| compound | symmetry | theory | result |
|---|---|---|---|
| LuMgOsY | F-43m, no. 216 | PBE | volume of the conventional unit cell 343.7 Å³; number of atoms in the cell 16 |
| LiSbSe2 | R-3m, no. 166 | PBE+D3 | volume of the conventional unit cell (hexagonal axes, Z = 3) 273.2 Å³; volume per atom 22.77 Å³ |
| Ge5Pb3 | Pm, no. 6 | r2SCAN | volume of the conventional unit cell (8 atoms) 227.2 Å³ |
| In3O | R-3c, no. 167 | MACE-MPA-0 (machine-learned potential) | volume of the conventional unit cell (hexagonal axes) 523.8 Å³; number of atoms in the cell 24; volume per atom 21.82 Å³ |
| AsLuPb2Se6 | P4/mmm, no. 123 | PBEsol | volume of the conventional unit cell 277.5 Å³; number of formula units Z 1; volume per atom 27.75 Å³ |
| InGaS3 | P63/mmc | SevenNet-0 (machine-learned potential) | volume of the conventional unit cell (10 atoms) 218.8 Å³ |
| BIn2N7Sc4 | I4mm, no. 107 | MACE-MPA-0 (machine-learned potential) | volume of the conventional unit cell 326.5 Å³; number of atoms in the cell 28; volume per atom 11.66 Å³ |
| CoHoO3 | Pnma, no. 62 | HSE06 | volume of the conventional unit cell (20 atoms) 200.6 Å³; volume per atom 10.03 Å³ |
| Nb3Te4 | P6_3/m, no. 176 | r2SCAN+rVV10 | volume of the conventional unit cell 364.0 Å³; number of formula units Z 2; volume per atom 26.00 Å³ |
| AsCu4KS4 | P2_1, no. 4 | AM05 | volume of the conventional unit cell (Z = 2) 378.6 Å³; volume per atom 18.93 Å³ |
| CsCl-type LuHg | Pm-3m | r2SCAN | volume of the conventional unit cell 47.36 Å³; number of atoms in the cell 2 |
| CdF6LiSb | P312, no. 149 | r2SCAN | volume of the conventional unit cell (9 atoms) 123.5 Å³; volume per atom 13.72 Å³ |
| KLaLi2Sb2 | P-3m1, no. 164 | r2SCAN+rVV10 | volume of the conventional unit cell (6 atoms) 172.1 Å³; volume per atom 28.69 Å³ |
| In5Al3Te12 | P1 | r2SCAN+rVV10 | volume of the conventional unit cell (20 atoms) 691.8 Å³ |
| rock salt CsH | - | r2SCAN+rVV10 | volume of the conventional unit cell 250.4 Å³; number of formula units Z 4 |
| wolframite-type GaO4Ta | - | SevenNet-l3i5 (machine-learned potential) | volume of the conventional unit cell 131.9 Å³; number of formula units Z 2 |